1. BaCu2O4 [I4_1/a], p-type transport: r²SCAN+SOC (remark: The undoped crystal's own electrons and holes change the coefficient by 10 μV/K or more up to 10¹⁸ per cm³ at 600 K and up to 10²⁰ at 900 K, and the second set's often at heavier doping and lower temperature too. Those values hang on the gap, and on giving electrons and holes the same relaxation time. r2SCAN usually makes a gap too narrow. HSE06 gives these bands a gap of 2.22 eV; The holes are so heavy that they may hop rather than move in bands, which the calculation assumes) Seebeck coefficient at 300 K and a carrier concentration of 1e+18 cm⁻³ 843 uV/K, Seebeck coefficient at 300 K and a carrier concentration of 1e+19 cm⁻³ 645 uV/K, Seebeck coefficient at 300 K and a carrier concentration of 1e+20 cm⁻³ 447 uV/K, Seebeck coefficient at 300 K and a carrier concentration of 1e+21 cm⁻³ 251 uV/K
2. TlVO3 [Pbcm], electrons as charge carriers: r²SCAN+SOC (remark: The electrons are so heavy that they may hop rather than move in bands, which the calculation assumes) Seebeck coefficient at 300 K and a carrier concentration of 1e+18 cm⁻³ -735 uV/K, Seebeck coefficient at 300 K and a carrier concentration of 1e+19 cm⁻³ -537 uV/K, Seebeck coefficient at 300 K and a carrier concentration of 1e+20 cm⁻³ -341 uV/K, Seebeck coefficient at 300 K and a carrier concentration of 1e+21 cm⁻³ -161 uV/K